Crystal; Space group; Case; Theory; Remark; Result
Bi2PdO4; P4/ncc, #130; Ge at the Bi position (Ge_Bi); the study of a defect in HSE06 (with r2SCAN's lattice and size correction); -; "defect acceptor ionization energy EA − EV calculated with HSE06 0.85 eV; HSE06 ionization energy of the deepest defect level, measured from the nearer band edge 0.67 eV; Ge donor level below the conduction band minimum (HSE06) 1.42 eV"
Tm2TiO5; Pnma, #62; H in an interstitial position (H_i); the study of a defect in HSE06 (with r2SCAN's lattice and size correction); 4f levels left out; "defect acceptor ionization energy EA − EV calculated with HSE06 3.84 eV; HSE06 ionization energy of the deepest defect level, measured from the nearer band edge 1.43 eV; depth of the hydrogen interstitial donor level below the conduction band edge, from HSE06 1.43 eV; formation energy of interstitial H⁺ at the valence band maximum (HSE06, relative to H2 gas) -2.20 eV"